First-principles data

According to r2SCAN, tetragonal Al8Mg (I4/mmm, No. 139) has a convex hull distance ΔE_hull of 24 meV/atom, a cohesive energy of 3.36 eV/atom, a DOS(E_F) of 0.35 per eV per atom, a Sommerfeld constant without mass enhancement of 7.38 mJ/(mol K²) and a calculated density of 2.68 g/cm3. According to r2SCAN, orthorhombic Al2ZrSc (Cmmm, No. 65) has a convex hull distance ΔE_hull of 44 meV/atom, a cohesive energy of 4.69 eV/atom, a DOS(E_F) of 0.62 per eV per atom, a Sommerfeld constant without mass enhancement of 5.88 mJ/(mol K²) and a calculated density of 4.10 g/cm3. At the r2SCAN level, tetragonal Ag2Sc2La (P4/mbm, No. 127) shows a convex hull distance ΔE_hull of 88 meV/atom, a cohesive energy of 3.68 eV/atom, a DOS(E_F) of 0.65 per eV per atom, a Sommerfeld constant without mass enhancement of 7.65 mJ/(mol K²) and a calculated density of 6.49 g/cm3. At the r2SCAN level, Ti6AlSb2 (P-62m) shows a convex hull distance ΔE_hull of 45 meV/atom, a cohesive energy of 4.55 eV/atom, a DOS(E_F) of 0.35 per eV per atom, a Sommerfeld constant without mass enhancement of 7.38 mJ/(mol K²), a calculated density of 5.61 g/cm3 and a SOC-corrected formation energy of -0.464 eV/atom. According to r2SCAN, orthorhombic Pd3NaH2 (Cmmm, No. 65) has a convex hull distance ΔE_hull of 17 meV/atom, a cohesive energy of 3.20 eV/atom, a DOS(E_F) of 0.24 per eV per atom, a Sommerfeld constant without mass enhancement of 3.36 mJ/(mol K²) and a calculated density of 8.36 g/cm3. According to r²SCAN+rVV10, tetragonal Sn3AsSe2 (I4/mmm, No. 139) has a convex hull distance ΔE_hull of 52 meV/atom, a cohesive energy of 3.44 eV/atom, a DOS(E_F) of 0.30 per eV per atom, a Sommerfeld constant without mass enhancement of 4.20 mJ/(mol K²), a calculated density of 6.36 g/cm3 and a SOC-corrected formation energy of -0.290 eV/atom. At the r2SCAN level, tetragonal Al4Pd3Ru (P4/mmm, No. 123) shows a convex hull distance ΔE_hull of 30 meV/atom, a cohesive energy of 5.01 eV/atom, a DOS(E_F) of 0.29 per eV per atom, a Sommerfeld constant without mass enhancement of 5.52 mJ/(mol K²) and a calculated density of 7.86 g/cm3. At the r2SCAN level, monoclinic PdBaSi4 (C2/m, No. 12) shows a convex hull distance ΔE_hull of 95 meV/atom, a cohesive energy of 4.48 eV/atom, a DOS(E_F) of 0.15 per eV per atom, a Sommerfeld constant without mass enhancement of 2.16 mJ/(mol K²) and a calculated density of 4.81 g/cm3. At the r2SCAN level, tetragonal ZnPt9Ta2 (P4/mmm, No. 123) shows a convex hull distance ΔE_hull of 16 meV/atom, a cohesive energy of 6.38 eV/atom, a DOS(E_F) of 0.09 per eV per atom, a Sommerfeld constant without mass enhancement of 2.5 mJ/(mol K²), a calculated density of 19.64 g/cm3 and a SOC-corrected formation energy of -0.647 eV/atom. At the r2SCAN level, hexagonal Rh7Mg4La23 (P63mc, No. 186) shows a convex hull distance ΔE_hull of 0.0 meV/atom, a cohesive energy of 4.42 eV/atom, a DOS(E_F) of 1.02 per eV per atom, a Sommerfeld constant without mass enhancement of 81.9 mJ/(mol K²) and a calculated density of 6.38 g/cm3. At the r2SCAN level, tetragonal Cu2Ni9Cr (P4/mmm, No. 123) shows a convex hull distance ΔE_hull of 41 meV/atom, a cohesive energy of 4.39 eV/atom, a DOS(E_F) of 0.72 per eV per atom, a Sommerfeld constant without mass enhancement of 20.5 mJ/(mol K²) and a calculated density of 9.09 g/cm3. At the r2SCAN level, CaAu6In5 (C2/m) shows a convex hull distance ΔE_hull of 81 meV/atom, a cohesive energy of 3.23 eV/atom, a DOS(E_F) of 0.38 per eV per atom, a Sommerfeld constant without mass enhancement of 10.9 mJ/(mol K²), a calculated density of 11.1 g/cm3 and a SOC-corrected formation energy of -0.340 eV/atom. At the r2SCAN level, orthorhombic PtFeMg4La2 (Amm2, No. 38) shows a convex hull distance ΔE_hull of 115 meV/atom, a cohesive energy of 3.45 eV/atom, a DOS(E_F) of 0.50 per eV per atom, a Sommerfeld constant without mass enhancement of 9.44 mJ/(mol K²), a calculated density of 5.50 g/cm3 and a SOC-corrected formation energy of -0.313 eV/atom. At the r²SCAN+rVV10 level, rhombohedral BiYLaTe (R3m, No. 160) shows a convex hull distance ΔE_hull of 16 meV/atom, a cohesive energy of 4.89 eV/atom, a DOS(E_F) of 0.43 per eV per atom, a Sommerfeld constant without mass enhancement of 4.04 mJ/(mol K²), a calculated density of 7.21 g/cm3 and a SOC-corrected formation energy of -1.467 eV/atom. According to r2SCAN, tetragonal RuTi2 (I4/mmm, No. 139) has a convex hull distance ΔE_hull of 19 meV/atom, a cohesive energy of 5.78 eV/atom, a DOS(E_F) of 0.94 per eV per atom, a Sommerfeld constant without mass enhancement of 6.66 mJ/(mol K²) and a calculated density of 7.18 g/cm3. At the r2SCAN level, tetragonal AlIr2Mn2Ti2Si (P-4m2, No. 115) shows a convex hull distance ΔE_hull of 67 meV/atom, a cohesive energy of 5.52 eV/atom, a DOS(E_F) of 0.06 per eV per atom, a Sommerfeld constant without mass enhancement of 1.20 mJ/(mol K²), a calculated density of 10.17 g/cm3 and a SOC-corrected formation energy of -0.721 eV/atom. According to r2SCAN, NpRuSbH2 (Cmcm) has a convex hull distance ΔE_hull of 12 meV/atom, a cohesive energy of 4.09 eV/atom, a DOS(E_F) of 0.37 per eV per atom, a Sommerfeld constant without mass enhancement of 4.35 mJ/(mol K²), a calculated density of 10.96 g/cm3 and a SOC-corrected formation energy of -0.482 eV/atom. At the r2SCAN level, TiMn4Al3 (P4/mmm) shows a convex hull distance ΔE_hull of 52 meV/atom, a cohesive energy of 3.82 eV/atom, a DOS(E_F) of 0.52 per eV per atom, a Sommerfeld constant without mass enhancement of 9.76 mJ/(mol K²) and a calculated density of 5.10 g/cm3. At the r2SCAN level, hexagonal MnSc6As2 (P-62m, No. 189) shows a convex hull distance ΔE_hull of 0.0 meV/atom, a cohesive energy of 4.46 eV/atom, a DOS(E_F) of 0.42 per eV per atom, a Sommerfeld constant without mass enhancement of 8.82 mJ/(mol K²) and a calculated density of 4.27 g/cm3. According to r2SCAN, monoclinic Sc4BiTe2Se (P2/m, No. 10) has a convex hull distance ΔE_hull of 74 meV/atom, a cohesive energy of 4.47 eV/atom, a DOS(E_F) of 0.57 per eV per atom, a Sommerfeld constant without mass enhancement of 10.80 mJ/(mol K²), a calculated density of 6.09 g/cm3 and a SOC-corrected formation energy of -1.276 eV/atom. According to r2SCAN, monoclinic Ag5Co2La4 (P2/m, No. 10) has a convex hull distance ΔE_hull of 97 meV/atom, a cohesive energy of 3.72 eV/atom, a DOS(E_F) of 0.71 per eV per atom, a Sommerfeld constant without mass enhancement of 18.5 mJ/(mol K²) and a calculated density of 7.64 g/cm3. At the r2SCAN level, Ca3Pt2Ga3 (Cmcm) shows a convex hull distance ΔE_hull of 25 meV/atom, a cohesive energy of 4.13 eV/atom, a DOS(E_F) of 0.55 per eV per atom, a Sommerfeld constant without mass enhancement of 10.40 mJ/(mol K²), a calculated density of 6.89 g/cm3 and a SOC-corrected formation energy of -0.855 eV/atom. According to r2SCAN, tetragonal Fe2Y3B2N3 (I4/mmm, No. 139) has a convex hull distance ΔE_hull of 29 meV/atom, a cohesive energy of 6.11 eV/atom, a DOS(E_F) of 0.28 per eV per atom, a Sommerfeld constant without mass enhancement of 6.7 mJ/(mol K²) and a calculated density of 6.02 g/cm3. At the r2SCAN level, cubic Fe4TaY (F-43m, No. 216) shows a convex hull distance ΔE_hull of 100 meV/atom, a cohesive energy of 5.07 eV/atom, a DOS(E_F) of 0.59 per eV per atom, a Sommerfeld constant without mass enhancement of 8.34 mJ/(mol K²), a calculated density of 9.11 g/cm3 and a SOC-corrected formation energy of 0.049 eV/atom.